Calculated properties

- monoclinic KRbPS4 (P2_1/m, No. 11): r²SCAN+rVV10 volume 30.5 Å³/atom